YRu in Pm$\bar{3}$m, cubic, spin polarization neglected | r2SCAN | formation energy: -0.3 eV per atom
HfMnSb$_2$ in P$\bar{3}$m1, trigonal, single tin impurity atom | r2SCAN (remark: it replaces Sb) | heat of solution at saturation: 0.33 eV | change of volume: -1.4 Å³ per solute atom | solute moment: -0.1 μB
film of Ag(110) on KLaS$_2$(10$\bar{1}$4), lattice match 3 | r2SCAN+rVV10 | shortest distance across: 2.56 Å | interface dipole: 1.29 eV
double perovskite barium indium niobate, mobile holes (h⁺) | r2SCAN with spin–orbit coupling | Seebeck coefficient at 600 K (doping 1e+18 per cm³): 823 μV/K | Seebeck coefficient at 600 K (doping 1e+19 per cm³): 625 μV/K | Seebeck coefficient at 600 K (doping 1e+20 per cm³): 427 μV/K | Seebeck coefficient at 600 K (doping 1e+21 per cm³): 231 μV/K
BaSrCdAsP in Cmc2$_1$, orthorhombic | HSE06 | calculated least direct gap: 1.45 eV | calculated band gap with spin-orbit coupling: 1.42 eV
GaAl$_2$AsSb$_2$ in I$\bar{4}$m2, tetragonal, (100)-oriented surface, film 8.5 angstroms in thickness | PBEsol | surface ionization energy: 4.8 eV
CoFeAlS4 in P4122 | r2SCAN | electron density of states mass: 4.8 m_e | effective density of conduction states at 300 K: 2.7e+20 per cm³ | distance to the next conduction band of its spin: 0.00 eV | hole mass: 6.7 m_e | hole density of states mass: 7.4 m_e | effective density of valence states at 300 K: 5e+20 per cm³
HfTiWC$_2$ in R3m, rhombohedral | PBEsol+DMFT | calculated band gap: 0.0 eV
LuFe$_4$B in P6/mmm, hexagonal | r2SCAN | mean Bader charge (Lu): 1.59 e | mean Bader charge (Fe): -0.19 e | mean Bader charge (B): -0.85 e
ZrTi in Pmc2$_1$, orthorhombic | r2SCAN | absorption of a small sphere in water (400 to 700 nm): 12 μm²/μm³ | absorption of a small sphere in water (700 to 1350 nm): 3.8 μm²/μm³
lead monoselenide (PbSe) in I4/mmm, tetragonal | r2SCAN+rVV10 | energy above hull: 93 meV/atom | cohesive energy: 3.48 eV/atom | density: 7.69 g/cm³ | formation energy with spin-orbit coupling: -0.483 eV/atom [experiment: PbSe (Fm-3m): cohesive energy 523 kJ/mol (heats of formation), formation enthalpy -102.9 kJ/mol (298 K); PbSe (clausthalite, Fm-3m): density 8.269 g/cm³ (X-ray)]
K$_2$NiCr$_2$Se$_6$ in C2/m, monoclinic | r2SCAN | distance to the next valence band of its spin: 0.00 eV
SnSe$_3$ in P2$_1$/m, monoclinic, n-type conduction | HSE06 with spin–orbit coupling | highest power factor over relaxation time (300 K): 5.2 ×10¹⁰ W/(m K² s) | highest power factor over relaxation time (600 K): 14 ×10¹⁰ W/(m K² s) | highest power factor over relaxation time (900 K): 14 ×10¹⁰ W/(m K² s)
Sr$_3$Tl$_2$Pb in Cmmm, orthorhombic | r2SCAN | unscreened plasma energy of free electrons: 4.57 eV | least unscreened plasma energy over polarisations: 3.89 eV | lowest plasmon: 10.68 eV | plasmonic quality −ε1/ε2 at 633 nm: 1.4 | sunlight absorbed by an opaque piece: 30 % | daylight through a 10 nm film: 49 %
Hf$_2$MoIn in Cmmm, orthorhombic | PBEsol | volume: 19 Å³ per atom
YTiAl in P4/nmm, tetragonal | MACE-MPA-0 (machine-learned potential) | lowest optical phonon at the zone centre (negative if imaginary): 98.47 cm⁻¹